DFT results

At the r2SCAN + spin-orbit coupling level, BaAl2Ge2 [Pnma] (remark: The undoped crystal's own electrons and holes change the coefficient by 10 μV/K or more up to 10²⁰ per cm³ at 300 K, up to 10²⁰ at 600 K and up to 10²⁰ at 900 K, and the second set's often at heavier doping and lower temperature too. Those values, of which some even have their sign reversed, hang on the overlap, and on giving electrons and holes the same relaxation time. r2SCAN can close a real gap. HSE06 gives these bands no gap) shows a c-axis Seebeck coefficient αc (undoped, T = 300 K) of 32 μV/K, a c-axis Seebeck coefficient αc (undoped, T = 600 K) of 42 μV/K and a c-axis Seebeck coefficient αc (undoped, T = 900 K) of 48 μV/K.

According to r2SCAN + spin-orbit coupling, Al2SbAs [P-4m2] (remark: The undoped crystal's own electrons and holes change the coefficient by 10 μV/K or more up to 10¹⁸ per cm³ at 900 K, and the second set's often at heavier doping and lower temperature too. Those values hang on the gap, and on giving electrons and holes the same relaxation time. r2SCAN usually makes a gap too narrow. HSE06 gives these bands a gap of 1.14 eV) has a Sa (undoped, 600 K) of -245 μV/K, a Sa (undoped, 900 K) of -155 μV/K, a c-axis Seebeck coefficient αc (undoped, T = 600 K) of -238 μV/K and a c-axis Seebeck coefficient αc (undoped, T = 900 K) of -144 μV/K.

At the r2SCAN + spin-orbit coupling level, FeGeSe [P21/c] (remark: The undoped crystal's own electrons and holes change the coefficient by 10 μV/K or more up to 10²⁰ per cm³ at 600 K and up to 10²⁰ at 900 K, and the second set's often at heavier doping and lower temperature too. Those values, of which some even have their sign reversed, hang on the gap, and on giving electrons and holes the same relaxation time. r2SCAN usually makes a gap too narrow) shows an intrinsic thermopower along the most conductive direction at 300 K of -144 μV/K, an intrinsic thermopower along the most conductive direction at 600 K of -138 μV/K, an intrinsic thermopower along the most conductive direction at 900 K of -254 μV/K, a thermoelectric power of the undoped crystal along its second-best conducting axis at 300 K of -686 μV/K, a thermoelectric power of the undoped crystal along its second-best conducting axis at 600 K of -378 μV/K and a thermoelectric power of the undoped crystal along its second-best conducting axis at 900 K of -115 μV/K.

According to HSE06 + spin-orbit coupling, K2AuBi [Cmcm] has a Seebeck coefficient at zero doping and T = 900 K of -325 μV/K.

At the r2SCAN + spin-orbit coupling level, AgIn2AsTe2 [I-4m2] (remark: The undoped crystal's own electrons and holes change the coefficient by 10 μV/K or more up to 10¹⁹ per cm³ at 300 K, up to 10¹⁹ at 600 K and up to 10²⁰ at 900 K, and the second set's often at heavier doping and lower temperature too. Those values, of which some even have their sign reversed, hang on the gap, and on giving electrons and holes the same relaxation time. r2SCAN usually makes a gap too narrow. HSE06 gives these bands a gap of 0.34 eV) shows a Seebeck coefficient at zero doping and T = 300 K of -88 μV/K, a Seebeck coefficient at zero doping and T = 600 K of -75 μV/K and a Seebeck coefficient at zero doping and T = 900 K of -68 μV/K.

According to r2SCAN + spin-orbit coupling, Cu3VSe2S2 [Cmm2] (remark: The undoped crystal's own electrons and holes change the coefficient by 10 μV/K or more up to 10¹⁸ per cm³ at 900 K, and the second set's often at heavier doping and lower temperature too. Those values hang on the gap, and on giving electrons and holes the same relaxation time. r2SCAN usually makes a gap too narrow. HSE06 gives these bands a gap of 1.77 eV) has a Seebeck coefficient at zero doping and T = 600 K of 557 μV/K and a Seebeck coefficient at zero doping and T = 900 K of 452 μV/K.

At the r2SCAN + spin-orbit coupling level, Bi2CuScS5 [Cmc21] (remark: The undoped crystal's own electrons and holes change the coefficient by 10 μV/K or more up to 10¹⁸ per cm³ at 600 K and up to 10¹⁹ at 900 K, and the second set's often at heavier doping and lower temperature too. Those values, of which some even have their sign reversed, hang on the gap, and on giving electrons and holes the same relaxation time. r2SCAN usually makes a gap too narrow) shows a Sa (undoped, 600 K) of 48 μV/K, a Sa (undoped, 900 K) of 30 μV/K, a Seebeck coefficient Sb of the undoped material at 600 K of -810 μV/K, a Seebeck coefficient Sb of the undoped material at 900 K of -582 μV/K, a c-axis Seebeck coefficient αc (undoped, T = 600 K) of -284 μV/K and a c-axis Seebeck coefficient αc (undoped, T = 900 K) of -232 μV/K.

According to HSE06 + spin-orbit coupling, GaAl4Sb5 [Imm2] has a Sa (undoped, 900 K) of -287 μV/K and a c-axis Seebeck coefficient αc (undoped, T = 900 K) of -109 μV/K.

According to r2SCAN + spin-orbit coupling, NaPd3Si2 [Imm2] (remark: The undoped crystal's own electrons and holes change the coefficient by 10 μV/K or more up to 10²¹ per cm³ at 300 K, up to 10²¹ at 600 K and up to 10²¹ at 900 K, and the second set's often at heavier doping and lower temperature too. Those values, of which some even have their sign reversed, hang on the overlap, and on giving electrons and holes the same relaxation time. HSE06 gives these bands no gap) has a Sa (undoped, 300 K) of -17 μV/K, a Sa (undoped, 600 K) of -32 μV/K, a Sa (undoped, 900 K) of -40 μV/K, a Seebeck coefficient Sb of the undoped material at 300 K of -10 μV/K, a Seebeck coefficient Sb of the undoped material at 600 K of -16 μV/K and a Seebeck coefficient Sb of the undoped material at 900 K of -22 μV/K.

According to r2SCAN + spin-orbit coupling, BaAgAuGeSe4 [C2] (remark: The undoped crystal's own electrons and holes change the coefficient by 10 μV/K or more up to 10¹⁸ per cm³ at 600 K and up to 10¹⁹ at 900 K, and the second set's often at heavier doping and lower temperature too. Those values hang on the gap, and on giving electrons and holes the same relaxation time. r2SCAN usually makes a gap too narrow. HSE06 gives these bands a gap of 0.81 eV) has an intrinsic Seebeck coefficient along the least conductive principal axis at 300 K of -130 μV/K, an intrinsic Seebeck coefficient along the least conductive principal axis at 600 K of -77 μV/K and an intrinsic Seebeck coefficient along the least conductive principal axis at 900 K of -63 μV/K.

According to r2SCAN + spin-orbit coupling, Mg3WN3 [Cmcm] (remark: The undoped crystal's own electrons and holes change the coefficient by 10 μV/K or more up to 10²⁰ per cm³ at 300 K, up to 10²⁰ at 600 K and up to 10²¹ at 900 K, and the second set's often at heavier doping and lower temperature too. Those values, of which some even have their sign reversed, hang on the overlap, and on giving electrons and holes the same relaxation time. r2SCAN can close a real gap) has a c-axis Seebeck coefficient αc (undoped, T = 300 K) of 2 μV/K, a c-axis Seebeck coefficient αc (undoped, T = 600 K) of -3 μV/K and a c-axis Seebeck coefficient αc (undoped, T = 900 K) of -6 μV/K.

According to HSE06 + spin-orbit coupling, ZrSe3 [P21/m] has an intrinsic thermopower along the most conductive direction at 600 K of -898 μV/K, an intrinsic thermopower along the most conductive direction at 900 K of -666 μV/K, a thermoelectric power of the undoped crystal along its second-best conducting axis at 600 K of 878 μV/K, a thermoelectric power of the undoped crystal along its second-best conducting axis at 900 K of 615 μV/K, an intrinsic Seebeck coefficient along the least conductive principal axis at 600 K of -9 μV/K and an intrinsic Seebeck coefficient along the least conductive principal axis at 900 K of 69 μV/K.

At the r2SCAN + spin-orbit coupling level, HfNiSi [Pnma] (remark: The undoped crystal's own electrons and holes change the coefficient by 10 μV/K or more up to 10²⁰ per cm³ at 300 K, up to 10²¹ at 600 K and up to 10²¹ at 900 K, and the second set's often at heavier doping and lower temperature too. Those values, of which some even have their sign reversed, hang on the overlap, and on giving electrons and holes the same relaxation time. HSE06 gives these bands no gap) shows a Sa (undoped, 300 K) of 10 μV/K, a Sa (undoped, 600 K) of 6 μV/K, a Sa (undoped, 900 K) of -15 μV/K, a Seebeck coefficient Sb of the undoped material at 300 K of -44 μV/K, a Seebeck coefficient Sb of the undoped material at 600 K of -33 μV/K and a Seebeck coefficient Sb of the undoped material at 900 K of -25 μV/K.

At the HSE06 + spin-orbit coupling level, Sb2Te5 [C2/m] shows a Seebeck coefficient at zero doping and T = 600 K of -160 μV/K and a Seebeck coefficient at zero doping and T = 900 K of -121 μV/K.

According to r2SCAN + spin-orbit coupling, Ag5ScF8 [C2] (remark: The undoped crystal's own electrons and holes change the coefficient by 10 μV/K or more up to 10¹⁹ per cm³ at 900 K, and the second set's often at heavier doping and lower temperature too. Those values, of which some even have their sign reversed, hang on the gap, and on giving electrons and holes the same relaxation time. r2SCAN usually makes a gap too narrow. HSE06 gives these bands a gap of 2.71 eV; The holes are so heavy that they may hop rather than move in bands, which the calculation assumes) has an intrinsic thermopower along the most conductive direction at 900 K of -704 μV/K, a thermoelectric power of the undoped crystal along its second-best conducting axis at 900 K of -712 μV/K and an intrinsic Seebeck coefficient along the least conductive principal axis at 900 K of -714 μV/K.

According to r2SCAN + spin-orbit coupling, AgIn(SeO4)2 [C2/m] (remark: The undoped crystal's own electrons and holes change the coefficient by 10 μV/K or more up to 10¹⁸ per cm³ at 900 K, and the second set's often at heavier doping and lower temperature too. Those values hang on the gap, and on giving electrons and holes the same relaxation time. r2SCAN usually makes a gap too narrow. HSE06 gives these bands a gap of 2.76 eV; The holes are so heavy that they may hop rather than move in bands, which the calculation assumes) has a Seebeck coefficient at zero doping and T = 900 K of -757 μV/K.